Simulation summary

With r²SCAN, we obtain for BeZn3Si2O8 (space group R3, No. 146) a mean linear thermal expansion at 300 K in the full quasi-harmonic approximation by r2SCAN of 1.8 10⁻⁶/K, a share of the positive part of the expansion at 300 K that modes with a negative Grüneisen parameter cancel, by r2SCAN of 44 %, a lowest thermal expansion in any direction at 300 K by r2SCAN of 1.4 10⁻⁶/K and a highest thermal expansion in any direction at 300 K by r2SCAN of 2.5 10⁻⁶/K.